DFT results

| compound | space group | system | functional | remark | result |
|---|---|---|---|---|---|
| MoNi2ZnP3 | Pm, monoclinic | - | r2SCAN+rVV10 | - | D_calc 6.56 g/cm^3; E_hull (compound itself excluded from the hull) 63 meV atom⁻¹; cohesive energy of the solid 4.49 eV per atom; DOS at the Fermi level 0.28 per eV per atom |
| C6H8N10O10 | P-1, triclinic | - | r2SCAN+rVV10 shifted to the HSE06 gap | - | refractive index at 589 nm at 50° to the c axis 1.61; n (λ = 589 nm, E at 23° to b) 2.04; n(589 nm) at 46° from the a axis 2.14 |
| Ca2Ag3Zn4In | P-4m2, tetragonal | - | r²SCAN | - | bulk modulus 62 GPa |
| Ho3Pt | Pnma | - | r²SCAN | - | mean Ho Bader volume 23.8 Å3; mean Pt Bader volume 35.9 Å3 |
| Ba2BiCoO6 | I4/mmm, tetragonal | - | r2SCAN+U | - | in-plane (ab) hole effective mass 0.92 mₑ; m*h,∥c 0.53 mₑ |
| Ba4CaTi5O15 | P4/mmm, tetragonal | - | r²SCAN | - | effective mass of electrons 0.75 mₑ |
| Mg2ZnS3 | Cc, monoclinic | - | r²SCAN | - | bulk modulus divided by modulus of rigidity 2.66; vl 6.04 km/s; speed of sound (transverse waves) 3.02 km/s; average acoustic velocity 3.39 km/s; characteristic Debye temperature Θ 362 K; glass limit of κ_lat 0.87 W/mK |
| Hf2IrGa2 | P4/mnc, tetragonal | - | r²SCAN | - | partial DOS of Hf 5d states at EF per eV and Hf atom 0.19; partial DOS of Ir 5d states at EF per eV and Ir atom 0.12; partial DOS of Ga 4s states at EF per eV and Ga atom 0.003; partial DOS of Ga 4p states at EF per eV and Ga atom 0.039 |
| C8H17N5O2 | P-1, triclinic | - | r2SCAN+rVV10 | - | energy above the ground-state hull 111 meV atom⁻¹; cohesive energy of the solid 4.39 eV per atom; D_calc 1.38 g/cm^3 |
| SrMgSF2 | P4mm, tetragonal | - | r²SCAN | - | effective mass of electrons 0.43 mₑ |
| titania(B) | C2/m, monoclinic | interstitial O (O_i) | r2SCAN with HSE06 band edges | - | (3+/2+) triple donor level above the valence band 0.77 eV; (3+/2+) triple donor level below the conduction band 3.61 eV; (2+/+) double donor level above the valence band 1.39 eV; (2+/+) double donor level below the conduction band 2.99 eV; (+/0) donor level above the valence band 1.62 eV; donor ionization energy (+/0) 2.76 eV |
| SrCo(SO4)2 | R-3, rhombohedral | - | r2SCAN+U | - | per-atom electron population of the occupied Co(3d) states 7.2; barycentre of the filled part of the Co 3d band referenced to the valence band edge Ev -2.16 eV; per-atom electron population of the occupied S(3p) states 1.2; barycentre of the filled part of the S 3p band referenced to the valence band edge Ev -6.73 eV; per-atom electron population of the occupied O(2p) states 4.9; barycentre of the filled part of the O 2p band referenced to the valence band edge Ev -3.49 eV |
| BaW2O6(TeO3) | Pnma, orthorhombic | - | r²SCAN | - | per-atom electron population of the occupied Te(5p) states 1.8; barycentre of the filled part of the Te 5p band referenced to the valence band edge Ev -3.98 eV; per-atom electron population of the occupied O(2p) states 4.9; barycentre of the filled part of the O 2p band referenced to the valence band edge Ev -2.44 eV |
| GaSBr | C2/m, monoclinic | - | HSE06+D3 | - | computed lowest direct band-gap energy E_dir 3.524 eV |
| HgC2N2S2 | P-1 | on the lattice of MnC2N2S2 | MN15 | - | computed band-gap energy 4.81 eV |
| LaScPd2Si2 | P-3m1, trigonal | - | r²SCAN | metallic, and in good metals electrons carry most of the heat | bulk modulus divided by modulus of rigidity 2.00; vl 5.41 km/s; speed of sound (transverse waves) 2.97 km/s; average acoustic velocity 3.31 km/s; characteristic Debye temperature Θ 367 K; glass limit of κ_lat 0.88 W/mK |